Calculated properties

crystal, space group, theory, result
Ti2Cr2LaCa3O12, P1, HSE06 hybrid DFT, maximum absolute site-projected moment within Cr spheres 2.36 μ_B
NbTaCu6Te8, P-4m2, r2SCAN meta-GGA, total magnetic moment per atom 0.0 μB/atom